According to r2SCAN, against HSE06's band edges, Ge on V's site in RhVO4 in Cmcm has a defect's acceptor level, above the valence-band top of 0.16 eV and a defect's deepest level, from the nearer band edge of 0.16 eV.
According to r2SCAN, against HSE06's band edges, a N substitutional on O in InIrV2O8 in C2/m, no. 12 has a defect's acceptor level, above the valence-band top of 1.18 eV and a defect's deepest level, from the nearer band edge of 1.18 eV.